Simulation summary

- monoclinic Ba$_2$PaSb$_3$ (C2/m, no. 12): r²SCAN+rVV10 effective mass of electrons at an angle of 8° to [101] 0.97 m₀, electron effective mass along the b axis 1.2 m₀, effective mass of electrons at an angle of 6° to [10$\bar{1}$] 2.0 m₀
- monoclinic Sr$_4$N$_2$BrCl (P2/m, no. 10): r2SCAN meta-GGA effective mass of electrons at an angle of 10° to [10$\bar{1}$] 0.54 m₀, electron effective mass along the b axis 0.60 m₀, effective mass of electrons at an angle of 3° to [101] 0.62 m₀
- triclinic C$_6$H$_9$NO$_7$S (P$\bar{1}$, no. 2): r²SCAN+rVV10 effective mass of electrons at an angle of 11° to [110] 11 m₀, m$_e$* (8° from [001]) 25 m₀
- ZnFe3(P2O7)2 (P21/c): r²SCAN+U electron effective mass at 9° from the normal to the bc plane 0.72 m₀, electron effective mass perpendicular to that direction 0.62 m₀
- C4H8CuN2O4 (P21/c): r²SCAN+rVV10 m$_e$* (19° from [001]) 14 m₀, electron effective mass along the b axis 19 m₀
- C13H10BrNO (P21): r²SCAN+rVV10 conduction-band effective mass normal to the (001) plane 2.6 m₀, m$_e$* along a 3.7 m₀, electron effective mass along the b axis 43 m₀
- monoclinic Cu$_2$Ga$_2$Se$_3$S (C2, no. 5): r2SCAN meta-GGA electron m* at 10° relative to the a axis 0.11 m₀, electron mass 10° off the ab-plane normal 0.12 m₀, electron effective mass along the b axis 0.12 m₀
- monoclinic Li$_2$(SH)(SeH) (Pm, no. 6): r2SCAN meta-GGA m$_e$* along a 0.22 m₀, conduction-band effective mass normal to the (001) plane 1.1 m₀, electron effective mass along the b axis 1.2 m₀
- orthorhombic SrSn$_2$Te$_3$ (Pmc2$_1$, no. 26): r²SCAN+rVV10 conduction-band effective mass along c 0.21 m₀, m$_e$* along a 0.26 m₀, electron effective mass along the b axis 0.39 m₀
- BaGa2O4 (P63): r2SCAN meta-GGA m$_n$* parallel to the (001) plane 0.38 m₀, conduction-band effective mass along c 0.42 m₀
- monoclinic CoPd$_2$F$_9$ (C2, no. 5): r²SCAN+U effective mass of electrons at an angle of 17° to [101] 0.84 m₀, electron effective mass along the b axis 1.7 m₀, effective mass of electrons at an angle of 7° to [10$\bar{1}$] 20 m₀
- rhombohedral ordered BaTe$_{0.5}$Se$_{0.5}$ (R3m, no. 160): r²SCAN+rVV10 m$_n$* parallel to the (001) plane 0.48 m₀, conduction-band effective mass along c 0.63 m₀
- orthorhombic CuAsSe$_2$ (Pna2$_1$, no. 33): r2SCAN meta-GGA conduction-band effective mass along c 0.67 m₀, electron effective mass along the b axis 0.73 m₀, m$_e$* along a 0.77 m₀
- orthorhombic BaCa$_2$Zr$_2$O$_7$ (Imm2, no. 44): r2SCAN meta-GGA conduction-band effective mass along c 0.48 m₀, m$_e$* along a 0.53 m₀, electron effective mass along the b axis 3.9 m₀
- monoclinic C$_3$H$_{10}$HgI$_3$N (P2$_1$/c, no. 14): r²SCAN+rVV10 electron effective mass along the b axis 0.34 m₀, electron mass 9° off the ab-plane normal 0.61 m₀, electron m* at 9° relative to the a axis 1.4 m₀
- orthorhombic SrSeO$_3$ (Pnma, no. 62): r2SCAN meta-GGA conduction-band effective mass along c 1.7 m₀, electron effective mass along the b axis 2.8 m₀, m$_e$* along a 8.1 m₀
- Gd2GeAt2 (P-3m1): r²SCAN+rVV10 m$_n$* parallel to the (001) plane 0.27 m₀, conduction-band effective mass along c 1.8 m₀
- Nd6N3S4Cl (Pnma): r2SCAN meta-GGA electron effective mass along the b axis 0.90 m₀, m$_e$* along a 2.1 m₀, conduction-band effective mass along c 3.0 m₀
- monoclinic Cs$_3$AsTe$_3$ (C2/m, no. 12): r²SCAN+rVV10 effective mass of electrons at an angle of 19° to [101] 1.3 m₀, m$_e$* (21° from [001]) 2.3 m₀, electron effective mass along the b axis 5.6 m₀
- monoclinic Sr$_3$LaCo$_2$Ta$_2$O$_{12}$ (Pm, no. 6): r²SCAN+U electron effective mass along the b axis 41 m₀, m$_e$* along a 50 m₀
- monoclinic K$_6$AuH$_2$F$_3$ (C2/m, no. 12): r2SCAN meta-GGA effective mass of electrons at an angle of 24° to [10$\bar{1}$] 0.48 m₀, electron effective mass along the b axis 0.66 m₀, effective mass of electrons at an angle of 18° to [101] 0.73 m₀
- orthorhombic Tl$_2$HgCl$_3$F (Immm, no. 71): r²SCAN+rVV10 conduction-band effective mass along c 0.48 m₀, electron effective mass along the b axis 0.58 m₀, m$_e$* along a 0.68 m₀
- Rb2Bi2US6 (C2/m): r²SCAN+rVV10 m$_e$* along a 13 m₀, electron effective mass along the b axis 18 m₀
- monoclinic KThReN$_4$ (P2$_1$/m, no. 11): r2SCAN meta-GGA electron effective mass along the b axis 1.1 m₀, effective mass of electrons at an angle of 23° to [10$\bar{1}$] 1.3 m₀, effective mass of electrons at an angle of 10° to [101] 4.4 m₀